When Ce2USe3S3 [P-62m] is calculated with r2SCAN meta-GGA, the enthalpy of formation is -1.89 eV per atom. When ZnNi(CN)4 [P4_2/mcm] is calculated with HSE06 hybrid DFT, the calculated bandgap is 5.27 eV. When an I4/m Nb5Te4 (110)/P4_2/mnm TiO2 (100) junction is calculated with r²SCAN+rVV10, the shortest distance across the interface is 2.18 Å and the interfacial dipole energy is -1.41 eV. We ran r²SCAN+rVV10 on Tl4NpSe4 (thallium neptunium selenide) [C2/m] and found that its average QTAIM charge of Tl is 0.49 e, its average QTAIM charge of Np is 1.89 e and its average QTAIM charge of Se is -0.96 e. We ran r2SCAN meta-GGA on the La-Y-Ag compound LaYAg4 [Cmmm] and found that its Re(ε) at 633 nm is -0.67 and its imaginary part of the dielectric function at 633 nm is 21. We ran r2SCAN meta-GGA on Tb3Si2S8I [C2/c] and found that its vibrational Helmholtz free energy at 50 K is 42 meV/atom, its vibrational Helmholtz free energy at 100 K is 38 meV/atom, its vibrational Helmholtz free energy at 200 K is 20 meV/atom, its vibrational Helmholtz free energy at 298 K is -7 meV/atom, its vibrational Helmholtz free energy at 600 K is -131 meV/atom and its vibrational Helmholtz free energy at 1000 K is -353 meV/atom. We ran r2SCAN meta-GGA on FeGa2S4 (iron gallium sulfide) [I-42m] (at 600 K) and found that its frequency ω at which the normalized cumulative κ_L of 100 nm grains reaches 50% is 65 cm⁻¹ and its frequency ω at which the normalized cumulative κ_L of 100 nm grains reaches 90% is 122 cm⁻¹. We ran r²SCAN shifted to the HSE06 gap + spin-orbit coupling on LiScI4 [C2/m] and found that its calculated absorption threshold measured from the band-gap energy is 0.11 eV, its direct absorption onset at α = 10 μm⁻¹ is 3.21 eV, its direct absorption coefficient at 589 nm is 0.00 per μm and its ideal solar conversion efficiency of a 0.5 micron thick PV cell without phonon-assisted absorption is 12.3 %. When the 119Sn Mössbauer spectrum of Ti3SnH (titanium tin hydride) [Pm-3m] is calculated with r2SCAN meta-GGA, the δ(Sn) relative to CaSnO3 or SnO2 is 1.43 mm/s, the nuclear quadrupole splitting of Sn is -0.06 mm/s, the EFG V_zz (Sn) is 0.78 ×10²¹ V/m² and the Sn-site field-gradient asymmetry parameter is 0.00. We ran r2SCAN meta-GGA on TiTaMo [C2/m] and found that its enthalpy of formation is -0.13 eV per atom. When Hf4IrAs (hafnium iridium arsenide) [P4/mcc] is calculated with r2SCAN meta-GGA, the electronic DOS at the Fermi energy is 0.75 per eV per atom. We ran r²SCAN+rVV10 on amorphous As15Ge9Te56S20 (remark: a learned potential made the glass) and found that its ρ is 4.84 g/cm^3. We ran r2SCAN meta-GGA on SiC [P3m1] and found that its enthalpy of formation is -0.17 eV per atom. As measured, SiC (cubic, beta, F-43m) has a formation enthalpy of -65.3 kJ/mol, or -0.338 eV/atom (298.15 K). We ran HSE06 hybrid DFT on CePrGeBr2 [P3m1] (remark: 4f levels left out) and found that its calculated direct gap E_g^dir is 0.60 eV. When HfZrB4 [Immm] is calculated with r2SCAN meta-GGA, the absorption cross section per unit volume of a small sphere in water from 400 to 700 nm is 14 μm²/μm³ and the absorption cross section per unit volume of a small sphere in water from 700 to 1350 nm is 4.7 μm²/μm³. We ran r2SCAN meta-GGA on the Sr-Mg-Au compound SrMg2Au4 [I4/mmm] and found that its EFG V_zz (Sr) is 1.25 ×10²¹ V/m², its Sr-site field-gradient asymmetry parameter is 0.00, its Sr quadrupolar coupling constant C_Q (absolute value) is 9.21 MHz, its highest zero-field quadrupole resonance frequency of the Sr nuclei is 1.53 MHz, its EFG V_zz (Mg) is -0.35 ×10²¹ V/m² and its Mg-site field-gradient asymmetry parameter is 0.00.